When Ti₄MoCu₃ (P4/mmm, #123) is calculated with r2SCAN, the volume of the unit cell (8 atoms) is 118.1 Å³.

We ran r²SCAN+U on BaLa5Cr5TiO18 (P3) and found that its cell volume V (Z = 2) is 715.8 Å³.